DFT results

Within r2SCAN, the (100) facet of monoclinic GeNi in C2/m, monoclinic (Ge termination above Ni and, on the other side, Ge termination above 2 Ni) is found to have a mean E_surf of 1.19 J/m2 and a directionally averaged mean tensile surface stress f of 0.5 N/m. Within r2SCAN, monoclinic Ga2Ge3InLa3Y3 in C2, monoclinic (-1.5% biaxial strain in the (001) plane) is found to have a maximum first-shell Ge–neighbour separation r_max of 2.748 angstrom and an out-of-plane strain normal to (001) of 0.863 %.